| Crystal | Symmetry | Method | Static dielectric constant ε0 | experiment |
|---|---|---|---|---|
| BaLaGaO4 | P212121 | DFT (r2SCAN) | 21.4 | - |
| MgNb2O6 | Pbcn, #60 | RPBE | 26.7 | static permittivity 21.4 (ceramic, at microwave frequencies) |